β-LiAlH4, compare: structure / PBEsol against the same structure / PBEsol energy relative to the lower-energy structure in its trial report 26 meV/atom
Li4 S4 Sn1 (space group I-4, tetragonal), compare: structure / PBEsol against the same structure / PBEsol energy relative to the lower-energy structure in its trial report 46 meV/atom